DFT results

1. Li2MgI4 [#74]: optB86b-vdW (remark: doubtful: it includes the strain energy of another functional's geometry) ΔE vs. Cmmm order 51.04 meV atom⁻¹